compound & symmetry & method & result \\
\hline
Ga$_2$SnGeO$_7$ & No. 8 & GGA-PBEsol & volume of the unit cell (Z = 2) 267.1 Å³ \\
BaAu$_2$Si$_2$ (barium gold silicide) & No. 139 & r2SCAN meta-GGA & volume of the unit cell 213.0 Å³; number of formula units Z 2 \\
TiNbFe$_2$ intermetallic & No. 123 & r2SCAN meta-GGA & volume of the unit cell (4 atoms) 56.16 Å³ \\
Mg3YCu3 & P63/m & GGA-PBEsol & volume of the unit cell 254.9 Å³; number of formula units Z 2 \\
LaMoN$_3$ (lanthanum molybdenum nitride) & No. 99 & r2SCAN meta-GGA & volume of the unit cell 68.50 Å³; number of atoms in the cell 5; volume per atom 13.70 Å³ \\
SbAs & R3m & PET-OMat-S (machine-learned potential) & volume of the unit cell (hexagonal axes) 158.9 Å³; number of formula units Z 3; volume per atom 26.49 Å³ \\
montroydite (mercuric oxide) & No. 62 & HSE06+D3 & volume of the unit cell 137.8 Å³; number of formula units Z 4 \\
Cd$_2$Zn$_3$S$_5$ (cadmium zinc sulfide) & No. 8 & SevenNet-l3i5 (machine-learned potential) & volume of the unit cell 448.4 Å³; number of formula units Z 2; volume per atom 22.42 Å³ \\